Simulation summary

Ti₃NbNi₂ [P4/mmm, #123]; PET-OMat-S (machine-learned potential); cell volume: 89.47 Å³; number of formula units Z: 1; volume per atom: 14.91 Å³
InAg [P63/mmc]; optB88-vdW; cell volume: 93.98 Å³; number of atoms in the cell: 4
YGeTeO6 [P312]; SOGGA11; cell volume: 116.8 Å³; number of formula units Z: 1
BaAg₂GeS₂Te₂ [C2, #5]; DFT (r2SCAN); cell volume: 455.3 Å³; number of formula units Z: 2
Ti₂NbBi [P4₂/mmc, #131]; r2SCAN+rVV10; cell volume: 149.4 Å³; number of formula units Z: 2
LiInO2 [R-3m]; DFT (PBEsol); cell volume (hexagonal axes): 130.6 Å³; number of formula units Z: 3
ordered Cs₀.₅Na₂.₅As [Immm, #71]; r2SCAN+rVV10; cell volume (16 atoms): 520.3 Å³; volume per atom: 32.52 Å³
PbI₂ [P4₂/mnm, #136]; PET-OMAD-S (machine-learned potential); cell volume: 269.1 Å³; number of atoms in the cell: 6
Zr₂N₂O [I4/mmm, #139]; WC; cell volume: 176.9 Å³; number of atoms in the cell: 10
Hf2S2SeTe [Cm]; rev-vdW-DF2; cell volume: 597.1 Å³; number of atoms in the cell: 24; volume per atom: 24.88 Å³
Mg4IrCu [I422]; DFT (r2SCAN); cell volume: 215.6 Å³; number of atoms in the cell: 12; volume per atom: 17.96 Å³
BaGeSi [P-6m2]; PET-OMat-S (machine-learned potential); cell volume (Z = 1): 81.93 Å³; volume per atom: 27.31 Å³
Hf2SnPtSe8 [P2/m]; r2SCAN+rVV10; cell volume: 297.8 Å³; number of atoms in the cell: 12
Hf₄NiCu [P4/mmm, #123]; DFT (r2SCAN); cell volume (Z = 1): 108.8 Å³
Ga₂AlSb₃ [I4̄m2, #119]; DFT (PBEsol); cell volume (Z = 2): 346.1 Å³
Pd₅PtGe₃ [Amm2, #38]; DFT (LDA); cell volume: 261.6 Å³; number of formula units Z: 2; volume per atom: 14.53 Å³
BaAg₆Sn₂ [P4/mmm, #123]; DFT (r2SCAN); cell volume: 205.7 Å³; number of atoms in the cell: 9
V2WFe [Fm-3m]; BLYP; cell volume: 219.6 Å³; number of formula units Z: 4; volume per atom: 13.73 Å³
ScGa2AlO6 [R3]; SevenNet-l3i5 (machine-learned potential); cell volume (hexagonal axes, 30 atoms): 304.2 Å³
Sc₄SbS₂ [C2/m, #12]; DFT (r2SCAN); cell volume (Z = 2): 307.2 Å³
W₂Co₃Mo₃ [C2, #5]; DFT (PBEsol); cell volume: 216.4 Å³; number of formula units Z: 2; volume per atom: 13.52 Å³
K2Sr(SO4)2 [R-3m]; r2SCAN+rVV10; cell volume (hexagonal axes, Z = 3): 523.8 Å³
Cs₂TiCl₄IBr [I4mm, #107]; MACE-MPA-0 (machine-learned potential); cell volume (Z = 2): 663.6 Å³
CsMg₄Ga₂Ge₂ [P4/mmm, #123]; DFT (r2SCAN); cell volume (Z = 1): 209.0 Å³